Calculated properties

| crystal | space group | theory | volume of the conventional unit cell (24 atoms) [Å³] | volume per atom [Å³] |
|---|---|---|---|---|
| K1 O8 P2 Ta1 | C2/m, no. 12 | r2SCAN meta-GGA | 370.1 | 15.42 |